[DFT (r2SCAN)] Rh₃LiK₂F₁₂ (R3̄m): ΔH_f = -2.25 eV/atom